PET-OMat-S (machine-learned potential) predicts that chalcopyrite ZnSnP2 (I-42d) has a unit-cell volume of 371.4 Å³, a number of atoms in the cell of 16 and a volume per atom of 23.21 Å³.
DFT-r2SCAN predicts that AsNbSe4 (Cmmm) has a unit-cell volume (12 atoms) of 296.2 Å³ and a volume per atom of 24.69 Å³.
r2SCANh gives ordered AgGaTe0.125Se0.875S (P1, no. 1) a unit-cell volume (32 atoms) of 747.8 Å³ and a volume per atom of 23.37 Å³.
DFT-PBE predicts that SrCo2As2 (I4/mmm, no. 139) has a unit-cell volume (10 atoms) of 183.9 Å³.
r2SCAN+U predicts that Na2Fe2MoO5 (C2/m, no. 12) has a unit-cell volume of 429.2 Å³, a number of atoms in the cell of 40 and a volume per atom of 10.73 Å³.
PBE+D3(BJ) predicts that MgCdTe2 (R3m, no. 160) has a unit-cell volume (hexagonal axes) of 409.8 Å³ and a number of formula units Z of 3.
SevenNet-l3i5 (machine-learned potential) predicts that Zr2NbSi2 (P4/mbm, no. 127) has a unit-cell volume of 179.0 Å³ and a number of atoms in the cell of 10.
SevenNet-l3i5 (machine-learned potential) gives TiNb3B4 (Cm, no. 8) a unit-cell volume (Z = 2) of 181.4 Å³ and a volume per atom of 11.34 Å³.
r2SCAN+rVV10 predicts that CuWF8 (P-1, no. 2) has a unit-cell volume (80 atoms) of 1036 Å³.
MS1 predicts that Pt2CoAl4 (P4/mmm, no. 123) has a unit-cell volume of 104.0 Å³, a number of atoms in the cell of 7 and a volume per atom of 14.86 Å³.
r2SCAN+D3(BJ) gives ZrSe3 (P21/m) a unit-cell volume (Z = 2) of 191.7 Å³.
DFT-r2SCAN predicts that Fe6Ga2Al (C2/m, no. 12) has a unit-cell volume (18 atoms) of 225.4 Å³.
SevenNet-l3i5 (machine-learned potential) gives PInO3 (Pnma, no. 62) a unit-cell volume of 244.5 Å³ and a number of atoms in the cell of 20.
r2SCAN+rVV10 gives NaAlB2O5 (P1) a unit-cell volume of 95.85 Å³, a number of formula units Z of 1 and a volume per atom of 10.65 Å³.
DFT-r2SCAN predicts that Sc8C3O5 (P4132, no. 213) has a unit-cell volume of 746.9 Å³, a number of formula units Z of 4 and a volume per atom of 11.67 Å³.
DFT-PBE gives Be2YNbSi2 (P-3m1, no. 164) a unit-cell volume (6 atoms) of 89.85 Å³.
r2SCAN+SOC predicts that Cd3Pt4Zn (I4/mmm) has a unit-cell volume of 260.7 Å³, a number of formula units Z of 2 and a volume per atom of 16.30 Å³.
DFT-HSE06 gives Nb6RhNi (Pm-3) a unit-cell volume of 131.8 Å³ and a number of formula units Z of 1.
DFT-r2SCAN predicts that SrMg11Cu (C2/m) has a unit-cell volume (Z = 2) of 608.1 Å³ and a volume per atom of 23.39 Å³.
DFT-PBE gives In2Ga3P4As (Imm2, no. 44) a unit-cell volume of 471.7 Å³ and a number of formula units Z of 2.
DFT-r2SCAN predicts that Ca2Hg2SiGe (P-6m2) has a unit-cell volume (6 atoms) of 144.0 Å³ and a volume per atom of 24.01 Å³.
PBE+D3(BJ) gives ordered WS1.5Se0.5 (Pmm2, no. 25) a unit-cell volume of 216.6 Å³ and a number of atoms in the cell of 12.
rev-vdW-DF2 gives PtTe2 (P-3m1) a unit-cell volume (Z = 1) of 75.27 Å³.
DFT-r2SCAN predicts that CaNi3ZnAl (P2/m, no. 10) has a unit-cell volume (6 atoms) of 88.45 Å³.
r2SCAN+rVV10 predicts that Cs2Cd6S7 (P42nm) has a unit-cell volume (Z = 2) of 805.8 Å³.
DFT-r2SCAN gives CeGa2Al2 (I4/mmm, no. 139) a unit-cell volume of 197.8 Å³ and a number of atoms in the cell of 10.
r2SCAN+SOC gives NaScCdF6 (P3, no. 143) a unit-cell volume (9 atoms) of 98.75 Å³.
DFT-r2SCAN gives LiMgGaAlPbBi (P3m1, no. 156) a unit-cell volume of 164.5 Å³ and a number of formula units Z of 1.
PET-MAD-S 1.6+D3(BJ) (machine-learned potential) predicts that Cs4BiTaF12 (P-3m1) has a unit-cell volume (Z = 1) of 372.8 Å³ and a volume per atom of 20.71 Å³.
DFT-PBEsol predicts that Sr2MgAg4Ga3 (P-4m2, no. 115) has a unit-cell volume of 218.3 Å³, a number of formula units Z of 1 and a volume per atom of 21.83 Å³.
PBEsol+D3(BJ) gives Al2SeSCl2 (Pm, no. 6) a unit-cell volume (6 atoms) of 139.2 Å³ and a volume per atom of 23.20 Å³.
DFT-r2SCAN predicts that Ba2ScCrN4 (P-1, no. 2) has a unit-cell volume (80 atoms) of 1392 Å³.